DFT results

HSE run on Nb3HfSi2C6 (space group P3m1) finished: volume = 13.1 Å³/atom
HSE06 + SOC run on Bi(SO3)F (space group P21/m), electrons finished: Seebeck coefficient at 900 K (doping 1e+18 per cm³) = -727 μV/K, Seebeck coefficient at 900 K (doping 1e+19 per cm³) = -529 μV/K, Seebeck coefficient at 900 K (doping 1e+20 per cm³) = -333 μV/K, Seebeck coefficient at 900 K (doping 1e+21 per cm³) = -153 μV/K
r²SCAN+rVV10 run on Y2GeAs (space group Cmcm), species: O2 finished: energy given off on taking up O2 = 10.72 eV per molecule, mass that the first step takes up as O2 = 1.8 %
r²SCAN run on holmium hafnium sulfide Ho2HfS5 (space group Pnma) (remark: 4f levels left out) finished: energy above hull = 15 meV/atom, density = 6.95 g/cm³, formation energy with spin-orbit coupling = -2.160 eV/atom
r²SCAN run on LaPd4Au (space group Cmmm) finished: resistivity times mean free path along worst axis = 20.7 ×10⁻¹⁶ Ω m²
r²SCAN+D4 run on ZnCd2SeTe2 (space group Cmc2_1) (remark: doubtful: it includes the strain energy of another functional's geometry) finished: formation energy = -0.61 eV/atom
r²SCAN run on Ca3GaGe3 (space group Imm2) finished: interband ε2 (3 eV) = 17, interband ε2 (5 eV) = 7.0
r²SCAN run on sodium manganese titanium sulfide Na2Mn2TiS6 (space group C2/m) finished: distance to the next valence band of its spin = 0.03 eV